First-principles data

formula; space group; system; functional; remark; result
C₁₄H₂₆CdN₂O₁₂; P1̄; positive charge carriers (holes); r²SCAN + spin-orbit coupling; The holes are so heavy that they may hop rather than move in bands, which the calculation assumes; "Seebeck coefficient at 600 K (doping 1e+18 per cm³) 821 μV/K; Seebeck coefficient at 600 K (doping 1e+19 per cm³) 623 μV/K; Seebeck coefficient at 600 K (doping 1e+20 per cm³) 424 μV/K; Seebeck coefficient at 600 K (doping 1e+21 per cm³) 224 μV/K"
potassium calcium vanadium oxide (K₂CaV₂O₇); P1̄; positive charge carriers (holes); r²SCAN + spin-orbit coupling; The holes are so heavy that they may hop rather than move in bands, which the calculation assumes; "Seebeck coefficient at 600 K (doping 1e+18 per cm³) 767 μV/K; Seebeck coefficient at 600 K (doping 1e+19 per cm³) 569 μV/K; Seebeck coefficient at 600 K (doping 1e+20 per cm³) 370 μV/K; Seebeck coefficient at 600 K (doping 1e+21 per cm³) 171 μV/K"
rock-salt rubidium iodide; Fm3̄m; positive charge carriers (holes); HSE06 + spin-orbit coupling; -; "Seebeck coefficient at 600 K (doping 1e+18 per cm³) 720 μV/K; Seebeck coefficient at 600 K (doping 1e+19 per cm³) 522 μV/K; Seebeck coefficient at 600 K (doping 1e+20 per cm³) 327 μV/K; Seebeck coefficient at 600 K (doping 1e+21 per cm³) 151 μV/K"
Ag1 Ga1 O1 S1; P2₁/c; conduction electrons; HSE06 + spin-orbit coupling; -; "Seebeck coefficient at 600 K (doping 1e+18 per cm³) -433 μV/K; Seebeck coefficient at 600 K (doping 1e+19 per cm³) -242 μV/K; Seebeck coefficient at 600 K (doping 1e+20 per cm³) -87 μV/K"
Ag3InGa2Se6; I-4; electrons; HSE06 + spin-orbit coupling; -; "Seebeck coefficient at 600 K (doping 1e+18 per cm³) -311 μV/K; Seebeck coefficient at 600 K (doping 1e+19 per cm³) -137 μV/K; Seebeck coefficient at 600 K (doping 1e+20 per cm³) -41 μV/K"
high-pressure clinoenstatite (magnesium metasilicate); C2/c; positive charge carriers (holes); HSE06 + spin-orbit coupling; -; "Seebeck coefficient at 600 K (doping 1e+18 per cm³) 779 μV/K; Seebeck coefficient at 600 K (doping 1e+19 per cm³) 581 μV/K; Seebeck coefficient at 600 K (doping 1e+20 per cm³) 383 μV/K; Seebeck coefficient at 600 K (doping 1e+21 per cm³) 188 μV/K"
CaZr(BO3)2; R-3; electrons; r²SCAN + spin-orbit coupling; -; "Seebeck coefficient at 600 K (doping 1e+18 per cm³) -763 μV/K; Seebeck coefficient at 600 K (doping 1e+19 per cm³) -565 μV/K; Seebeck coefficient at 600 K (doping 1e+20 per cm³) -367 μV/K; Seebeck coefficient at 600 K (doping 1e+21 per cm³) -175 μV/K"
B9 Mg1 N1; R3̄m; conduction electrons; HSE06 + spin-orbit coupling; -; "Seebeck coefficient at 600 K (doping 1e+18 per cm³) -580 μV/K; Seebeck coefficient at 600 K (doping 1e+19 per cm³) -383 μV/K; Seebeck coefficient at 600 K (doping 1e+20 per cm³) -199 μV/K; Seebeck coefficient at 600 K (doping 1e+21 per cm³) -81 μV/K"
Ba3 In2 O5 Se1; P4/mmm; positive charge carriers (holes); HSE06 + spin-orbit coupling; -; "Seebeck coefficient at 600 K (doping 1e+18 per cm³) 620 μV/K; Seebeck coefficient at 600 K (doping 1e+19 per cm³) 422 μV/K; Seebeck coefficient at 600 K (doping 1e+20 per cm³) 233 μV/K; Seebeck coefficient at 600 K (doping 1e+21 per cm³) 106 μV/K"
LaMoN3; R3c; electrons; HSE06 + spin-orbit coupling; -; "Seebeck coefficient at 600 K (doping 1e+18 per cm³) -719 μV/K; Seebeck coefficient at 600 K (doping 1e+19 per cm³) -521 μV/K; Seebeck coefficient at 600 K (doping 1e+20 per cm³) -325 μV/K; Seebeck coefficient at 600 K (doping 1e+21 per cm³) -150 μV/K"
Cu2 In2 S3 Se1; C2; conduction electrons; HSE06 + spin-orbit coupling; -; "Seebeck coefficient at 600 K (doping 1e+18 per cm³) -330 μV/K; Seebeck coefficient at 600 K (doping 1e+19 per cm³) -152 μV/K; Seebeck coefficient at 600 K (doping 1e+20 per cm³) -49 μV/K"
lutetium bismuth oxide (LuBiO₂); R3̄m; conduction electrons; r²SCAN + spin-orbit coupling; The undoped crystal's own electrons and holes change the coefficient by 10 μV/K or more up to 10²¹ per cm³ at 300 K, up to 10²¹ at 600 K and up to 10²¹ at 900 K, and the second set's often at heavier doping and lower temperature too. Those values, of which some even have their sign reversed, hang on the overlap, and on giving electrons and holes the same relaxation time. r2SCAN can close a real gap. HSE06 gives these bands no gap; "Seebeck coefficient at 600 K (doping 1e+18 per cm³) -2 μV/K; Seebeck coefficient at 600 K (doping 1e+19 per cm³) -2 μV/K; Seebeck coefficient at 600 K (doping 1e+20 per cm³) -2 μV/K; Seebeck coefficient at 600 K (doping 1e+21 per cm³) -1 μV/K"
Cs3ZnH5; I4/mcm; electrons; r²SCAN + spin-orbit coupling; -; "Seebeck coefficient at 600 K (doping 1e+18 per cm³) -659 μV/K; Seebeck coefficient at 600 K (doping 1e+19 per cm³) -461 μV/K; Seebeck coefficient at 600 K (doping 1e+20 per cm³) -266 μV/K; Seebeck coefficient at 600 K (doping 1e+21 per cm³) -99 μV/K"
B12 Cl1 Cs3 H12; R3̄m; conduction electrons; HSE06 + spin-orbit coupling; -; "Seebeck coefficient at 600 K (doping 1e+18 per cm³) -481 μV/K; Seebeck coefficient at 600 K (doping 1e+19 per cm³) -287 μV/K; Seebeck coefficient at 600 K (doping 1e+20 per cm³) -128 μV/K"
barium silver scandium fluoride (BaAgScF₆); P3̄1c; positive charge carriers (holes); HSE06 + spin-orbit coupling; The holes are so heavy that they may hop rather than move in bands, which the calculation assumes; "Seebeck coefficient at 600 K (doping 1e+18 per cm³) 868 μV/K; Seebeck coefficient at 600 K (doping 1e+19 per cm³) 670 μV/K; Seebeck coefficient at 600 K (doping 1e+20 per cm³) 471 μV/K; Seebeck coefficient at 600 K (doping 1e+21 per cm³) 271 μV/K"
Bi2 S1 Se2; Immm; conduction electrons; HSE06 + spin-orbit coupling; -; "Seebeck coefficient at 600 K (doping 1e+18 per cm³) -56 μV/K; Seebeck coefficient at 600 K (doping 1e+19 per cm³) -158 μV/K; Seebeck coefficient at 600 K (doping 1e+20 per cm³) -119 μV/K"